When Hf₃Co₆Ga₂ (Im3̄m) is calculated with DFT (r2SCAN), the hull distance is 95 meV atom⁻¹, the cohesive energy is 5.15 eV per atom, the DOS at the Fermi level is 1.10 per eV per atom, the bare Sommerfeld coefficient is 28.5 mJ/(mol K²), the mass density is 11.07 g cm⁻³ and the ΔEf with SOC is -0.321 eV per atom.